First-principles data

Crystal	Space group	System	Method	Result
TiRhPdCu	Pmmm	-	r2SCAN	DOS near E$_{F}$ (about ±0.2 eV) 0.231 states/eV per atom; Fermi velocity averaged over the Fermi surface 3.620 10⁵ m/s; polarization-averaged intraband plasma energy 2.729 eV; orientation-averaged ρλ product 34.02 10⁻¹⁶ Ω m²
nickel(IV) oxide (NiO$_{2}$)	P6$_{3}$mc	at 300 kelvin	r2SCAN+U+rVV10	lattice thermal conductivity κ$_{L}$ of an individual 100 nm crystallite along the a axis 140 W m⁻¹ K⁻¹; lattice thermal conductivity along the b axis within a single 100 nm grain 140 W m⁻¹ K⁻¹; intragranular κ$_{lat}$ along the c axis (grain size 100 nm) 1.7 W m⁻¹ K⁻¹